Compound  Symmetry  Functional  M_tot (excl. Nd 4f) [μB per formula unit]
CeNdGeCl2  No. 156  r²SCAN+rVV10  0.00